Simulation summary

PBEsol run on Ti₄NbN₅ (space group R3̄m, #166) finished: unit-cell volume (hexagonal axes, Z = 3) = 286.1 Å³
r2SCAN run on CdScCsS₃ (space group Cmcm, #63) finished: conventional cell volume (24 atoms) = 648.5 Å³
r2SCAN run on ZrSiO₄ (zirconium silicate) (space group F4̄3m, #216) finished: volume of the unit cell (Z = 4) = 559.8 Å³
r2SCAN run on Li₂GeO₃ (lithium metagermanate) (space group C2/m, #12) finished: unit cell volume (Z = 4) = 200.9 Å³
PBEsol run on MnHfSr₂O₆ (space group P4/mmm, #123) (remark: not the ground state) finished: unit cell volume = 124.0 Å³, number of formula units Z = 1
PBE+D3 run on FeTe₂O₅Br (space group P2₁/c, #14) (remark: D3 may have made this false) finished: cell volume = 1210 Å³, number of atoms in the cell = 72
CAM-B3LYP run on Sr4HfPbO8 (space group P2/m) finished: unit-cell volume (14 atoms) = 213.9 Å³
HSE06 run on WVNb (space group P3̄m1, #164) finished: volume of the unit cell (6 atoms) = 93.23 Å³
B3LYP run on SrAl₂O₄ (strontium aluminate) (space group P2₁, #4) finished: cell volume = 394.2 Å³, number of formula units Z = 4
r²SCAN+rVV10 run on TmNd₂Rb₃Te₆ (space group C2/m, #12) finished: unit cell volume (24 atoms) = 908.2 Å³, volume per atom = 37.84 Å³
PBEsol run on GaInAg₂Pt₄ (space group P4/mmm, #123) finished: volume of the conventional unit cell = 252.1 Å³, number of formula units Z = 2
r2SCAN run on InBa₅ (space group P4/mmm, #123) finished: cell volume V (Z = 1) = 342.0 Å³, volume per atom = 57.01 Å³
r2SCAN run on PuK₂Cl₆ (space group C2/m, #12) finished: volume of the conventional unit cell (Z = 2) = 546.0 Å³
HSE06 run on Ti₅Fe₁₁O₂₄ (space group P1, #1) finished: unit cell volume (Z = 1) = 412.4 Å³
r2SCAN run on Ti2GaN (space group R-3m) finished: volume of the unit cell (hexagonal axes) = 155.1 Å³, number of atoms in the cell = 12
r2SCAN run on Sr₂NH (strontium nitride hydride) (space group R3̄m, #166) finished: unit cell volume (hexagonal axes, 12 atoms) = 237.5 Å³, volume per atom = 19.79 Å³